First-principles data

[SevenNet-0 (machine-learned potential)] GdNiAs in P63/mmc: V/N = 19 Å3/atom